Na3BiZn2O6 [No. 12] by r2SCAN → unit cell volume (Z = 2) 277.7 Å³, volume per atom 11.57 Å³
Ru5Co3PtNi [No. 99] by MACE-MPA-0 (machine-learned potential) → unit cell volume (10 atoms) 129.2 Å³
Pt2Cu2InSn [No. 107] by r2SCAN → volume of the conventional unit cell (Z = 2) 200.8 Å³, volume per atom 16.74 Å³
In3P2Sb [No. 115] by PET-MAD-S 1.6+D3(BJ) (machine-learned potential) → cell volume V (Z = 2) 337.3 Å³, volume per atom 28.11 Å³
LaYCu2O2Te2 [P4mm] by r2SCAN → unit cell volume 156.4 Å³, number of atoms in the cell 8
ScAlN2 [No. 12] by r2SCAN → unit cell volume 238.6 Å³, number of formula units Z 6
hcp copper by r2SCAN → cell volume 23.18 Å³, number of atoms in the cell 2
RbSr2ReO6 [P-1] by r2SCAN → unit cell volume 305.8 Å³, number of atoms in the cell 20